The Si 2p core level of Ta3SiN4 (Pm-3m) (reference: silicon, in space group 227) was studied in r2SCAN, where its Fermi-level-referenced binding energy (BE) equals 101.11 eV, its core-level ΔEb equals 2.32 eV, its initial-state term of the binding energy shift ΔEB equals 2.24 eV and its screening contribution to ΔEB equals 0.08 eV.
The inner-shell 3d electrons of Ru atoms in L12 NbRu3 (reference: ruthenium, in space group 194) was studied in r2SCAN, where its Fermi-level-referenced binding energy (BE) equals 279.36 eV, its core-level ΔEb equals -0.64 eV, its initial-state term of the binding energy shift ΔEB equals -0.63 eV and its screening contribution to ΔEB equals 0.00 eV.
Within r2SCAN, the Zn 2p core level of BaZn2 (C2/c) (reference: zinc, in space group 194) is found to have a Fermi-level-referenced binding energy (BE) of 1021.29 eV, a core-level ΔEb of -0.51 eV, an initial-state term of the binding energy shift ΔEB of -0.44 eV and a screening contribution to ΔEB of -0.07 eV.
The O 1s core level of Sr2Sc2Si2O (I4/mmm) was studied in HSE06 (remark: The crystal has few states at the Fermi level, so the lifted electron may raise that level in the supercell, and the energy with it. In r2SCAN such crystals' lines lay up to 0.8 eV above those with the electron taken out), where its Fermi-level-referenced binding energy (BE) equals 530.33 eV.